Compound & Space group & Method & Remark & Result \\
\hline
FeB-type TiSi & - & DFT-r2SCAN & - & conventional cell volume (Z = 4) 118.1 Å³ \\
tetragonal MgNi2Pd9Te2 & P4/mmm & DFT-PBEsol & - & cell volume V 223.9 Å³; number of formula units Z 1 \\
hexagonal Nb2CrFe3 & P63/mmc & PET-OMat-S (machine-learned potential) & - & volume of the unit cell 157.5 Å³; number of atoms in the cell 12 \\
antiperovskite Ti3AlC & - & DFT-PBEsol & - & unit-cell volume 71.02 Å³; number of formula units Z 1 \\
monoclinic BaYCuSe3 & P21/m & PET-OMAD-S (machine-learned potential) & - & unit cell volume (12 atoms) 313.6 Å³ \\
tetragonal ScRu4Sn6 & I-42m & DFT-PBEsol & - & unit cell volume 448.2 Å³; number of atoms in the cell 22; volume per atom 20.37 Å³ \\
tetragonal TiWIrCu & P4mm & r²SCAN+SOC & - & volume of the conventional unit cell (4 atoms) 57.97 Å³ \\
AgCuCdSiSe4 & I-4 & DFT-r2SCAN & - & unit cell volume 382.9 Å³; number of atoms in the cell 16 \\
trigonal Cd2SSe & P3m1 & PET-MAD-S 1.6 (machine-learned potential) & - & unit cell volume 432.5 Å³; number of formula units Z 4 \\
Rb2CuICl3 & Aea2 & r²SCAN+U+rVV10 & - & unit-cell volume (28 atoms) 858.2 Å³; volume per atom 30.65 Å³ \\
MnSe & P63/mmc & DFT-PBE & not the ground state & conventional cell volume (4 atoms) 76.76 Å³ \\
orthorhombic CaCuSi3 & Cmmm & DFT-r2SCAN & - & volume of the unit cell (20 atoms) 345.0 Å³; volume per atom 17.25 Å³ \\